DFT results

Q: What does GGA-PBEsol give for lautite (AsCuS)?
A: The unit cell volume (12 atoms) is 226.3 Å³.

Q: What does r²SCAN give for Cu2S in Cmcm?
A: The unit cell volume is 194.4 Å³, the number of atoms in the cell is 12 and the volume per atom is 16.20 Å³.

Task: estimate the r²SCAN result for AuOsSc2 in Fm-3m.
Answer: unit cell volume (16 atoms) 282.9 Å³

Q: What does GGA-PBEsol give for Pt4Au in I4/m?
A: The unit cell volume is 154.0 Å³ and the number of atoms in the cell is 10.

Task: estimate the GGA-PBEsol result for CsKSSb2SeTe2 in P1.
Answer: unit cell volume 301.0 Å³, number of formula units Z 1 and volume per atom 37.62 Å³

Task: estimate the r²SCAN result for PbGeF8 in R-3.
Answer: unit cell volume (hexagonal axes, Z = 3) 362.1 Å³

Q: What does GFN1-xTB (tight binding) give for S4WZr in Cm (remark: doubtful: it relaxed to a cell whose proportions differ from the given one's by over 8%)?
A: The unit cell volume (12 atoms) is 227.3 Å³.

Q: What does GGA-PBEsol give for Bi2Ga2InP in I-4m2?
A: The unit cell volume (12 atoms) is 350.9 Å³ and the volume per atom is 29.24 Å³.

Task: estimate the r²SCAN result for FeNb2O9Pb3 in P-3m1.
Answer: unit cell volume 196.1 Å³ and number of atoms in the cell 15

Task: estimate the r²SCAN result for As4BaCu4Ra in P4/nmm.
Answer: unit cell volume 427.4 Å³, number of atoms in the cell 20 and volume per atom 21.37 Å³

Q: What does r²SCAN give for Pd2PtSn4 in R-3m?
A: The unit cell volume (hexagonal axes, Z = 3) is 445.0 Å³.

Q: What does PET-MAD-S 1.6 (machine-learned potential) give for AsGa3Sb2 in P3m1?
A: The unit cell volume (Z = 1) is 161.2 Å³ and the volume per atom is 26.87 Å³.

Task: estimate the r²SCAN result for AlMgO4Sc in R3m.
Answer: unit cell volume (hexagonal axes) 225.8 Å³ and number of atoms in the cell 21

Task: estimate the GGA-PBEsol result for Mg5PrY2 in Fmmm.
Answer: unit cell volume (32 atoms) 823.6 Å³ and volume per atom 25.74 Å³

Q: What does GFN1-xTB (tight binding) give for Ge5SiSn2 in Pm?
A: The unit cell volume is 406.9 Å³, the number of formula units Z is 2 and the volume per atom is 25.43 Å³.

Q: What does r2SCAN+rVV10 give for Ga2O3Sn2 in Cmm2?
A: The unit cell volume is 232.0 Å³ and the number of atoms in the cell is 14.